Computed values

With r2SCAN+U+rVV10, we obtain for MgCo₂Cl₆ (space group C2/m) a magnetic moment of 0.00 μB/atom.
Calculations on Mn7SiO12 (space group I41/acd) with revTPSS (remark: in its own antiferromagnetic order) yield a magnetic moment of 0.00 μB/atom.
With r2SCAN+D4, we obtain for double perovskite Cs₂NaFeCl₆ (remark: in its own antiferromagnetic order) a magnetic moment of 0.00 μB/atom.
Calculations on MnFeIrGe (space group Pmn2₁) with r²SCAN yield a magnetic moment of 0.00 μB/atom.
With SCAN, we obtain for C₁₀H₂₄N₂NiO₆ (space group C2) (pressure: 1 GPa) a magnetic moment of 0.05 μB/atom.
Calculations on HgGaTe₂Cl (space group Cm) with r2SCAN+rVV10 yield a magnetic moment of 0.00 μB/atom.
Calculations on Ba₂Cu₃F₁₂ (space group P1̄) with r²SCAN yield a magnetic moment of 0.00 μB/atom.
With r2SCAN+rVV10, we obtain for K2CuCl3F (space group Amm2) a magnetic moment of 0.00 μB/atom.
With HSE, we obtain for ErInCu4 (space group F-43m) (remark: doubtful: the run may have ended in a false, metastable or unconverged electronic or spin state) a magnetic moment of 0.15 μB/atom.
Calculations on Cs₂MnZrS₄ (space group Fddd) with r2SCAN+rVV10 yield a magnetic moment of 0.00 μB/atom.
With r²SCAN, we obtain for ScZrAl₂ (space group Pmma) a magnetic moment of 0.07 μB/atom.
Calculations on ordered ZnGeAs₀.₅P₁.₅ (space group C2) with r2SCANh yield a magnetic moment of 0.00 μB/atom.
With HSE, we obtain for beta-Ag₂CO₃ a magnetic moment of 0.00 μB/atom.
With r²SCAN, we obtain for TiPt5P (space group P4/mmm) a magnetic moment of 0.00 μB/atom.
Calculations on Cr(PO4)F (space group P-1) with r2SCAN+U yield a magnetic moment of 0.29 μB/atom.
With r2SCAN+U, we obtain for V₃O₄F₂ (space group Pmn2₁) a magnetic moment of 0.56 μB/atom.
With r²SCAN, we obtain for HfAl₂Mn₃ (space group P4/mmm) a magnetic moment of 1.53 μB/atom.
Calculations on LuYN2 (space group R-3m) with r²SCAN yield a magnetic moment of 0.00 μB/atom.
Calculations on KBaCrO4 (space group Pnma) with r2SCAN+U yield a magnetic moment of 0.14 μB/atom.
With HSE, we obtain for PrEr₃S₆ (space group P2₁/m) (remark: 4f moments left out) a magnetic moment of 0.00 μB/atom.
With rMS-RPBEl, we obtain for RhCo2Cu2Al (space group Imm2) a magnetic moment of 0.63 μB/atom.
With r²SCAN, we obtain for Sc₄CuC₂Bi (space group P6̄m2) a magnetic moment of 0.10 μB/atom.
With r²SCAN, we obtain for Sc₂Fe₃Pt (space group P6₃/mmc) a magnetic moment of 1.08 μB/atom.
With r2SCAN+rVV10, we obtain for PtTl (space group P6/mmm) a magnetic moment of 0.00 μB/atom.
Calculations on Sc₂NF (space group R3̄m) with r²SCAN yield a magnetic moment of 0.00 μB/atom.
With r²SCAN, we obtain for Li₆AmO₆ (space group R3̄m) a magnetic moment of 0.00 μB/atom.
With r²SCAN, we obtain for Fe14CoGe (space group Cmmm) a magnetic moment of 2.41 μB/atom.
Calculations on WCo₂Ni₆ (space group C2/m) with r²SCAN yield a magnetic moment of 0.55 μB/atom.
With r²SCAN, we obtain for NbCrP (space group P6̄2m) a magnetic moment of 0.00 μB/atom.
Calculations on LiRh (space group P6̄m2) with r²SCAN yield a magnetic moment of 0.00 μB/atom.
With r2SCAN+U, we obtain for HgNiMn2O6 (space group R3) a magnetic moment of 0.00 μB/atom.
With GGA-PBEsol, we obtain for the (110) facet of RuFeAl₂ (space group Fm3̄m) (t_film = 6.2 Å) a magnetic moment of 0.56 μB/atom.